[DFT-LDA] Zn3S2Te (I-4m2, no. 119): cell volume (12 atoms) = 252.3 Å³
[r2SCAN meta-GGA] Sn3Si3C8 (R3m, no. 160): unit-cell volume (hexagonal axes, 42 atoms) = 513.3 Å³, volume per atom = 12.22 Å³
[PET-OMAD-S (machine-learned potential)] Tl9Sb2AsS9 (P3m1, no. 156): unit-cell volume = 552.1 Å³, number of formula units Z = 1
[AM05] Sr2ZrHfO6 (P4/mmm, no. 123): cell volume = 139.8 Å³, number of formula units Z = 1
[HSE06 hybrid DFT] AgMg2AlTe4 (I-42m, no. 121): volume of the conventional unit cell = 516.8 Å³, number of atoms in the cell = 16
[r2SCAN meta-GGA] Sc2PdIn (Fm-3m, no. 225): volume of the conventional unit cell = 322.9 Å³, number of atoms in the cell = 16, volume per atom = 20.18 Å³
[r²SCAN+rVV10] C8H12N2O6 (P21, no. 4): unit cell volume (56 atoms) = 484.4 Å³
[vdW-DF2] Ca2Cu3Si (R-3m, no. 166): unit cell volume (hexagonal axes) = 337.4 Å³, number of atoms in the cell = 18
[PET-MAD-S 1.6 (machine-learned potential)] CaF2-type CoSi2: volume of the unit cell = 149.7 Å³, number of atoms in the cell = 12, volume per atom = 12.47 Å³
[r2SCAN meta-GGA] SrPdP (P63/mmc, no. 194): cell volume V = 132.1 Å³, number of formula units Z = 2
[r²SCAN+SOC] KCd4Sb3 (P4/mmm, no. 123): cell volume (Z = 1) = 249.3 Å³
[PBEsol+D3(BJ)-ATM] Rb2Mg2H4ClF (I4/mmm, no. 139): cell volume V (20 atoms) = 305.6 Å³
[DFT-LDA] AgAlS2 (C2, no. 5) (remark: doubtful: it relaxed to a cell whose proportions differ from the given one's by over 8%): unit-cell volume = 322.9 Å³, number of atoms in the cell = 16, volume per atom = 20.18 Å³
[rev-vdW-DF2] SrAg2Sn2 (I4/mmm): unit cell volume = 266.0 Å³, number of atoms in the cell = 10
[r2SCAN meta-GGA] Cu2SiSSe2 (Cmc21, no. 36): unit cell volume (Z = 4) = 467.5 Å³
[PET-OMat-S (machine-learned potential)] double perovskite Ba2FeMoO6 (Fm-3m, no. 225): volume of the unit cell (40 atoms) = 557.6 Å³